Formula	Space group	Case	Method	Result
Al3Pt2	P-3m1, No. 164	zirconium atom occupying an aluminum lattice site (Zr(Al)) (6-fold site), 1 out of 18	DFT-r2SCAN	average DOS within approximately ±0.4 eV of the Fermi level 0.216 states/eV per atom
MoCrV10	C2/m, No. 12	-	N12	average DOS within approximately ±0.4 eV of the Fermi level 1.448 states/eV per atom; enthalpy of mixing ΔH_mix from the Cmmm end members V5Cr and V5Mo 4.591 meV per atom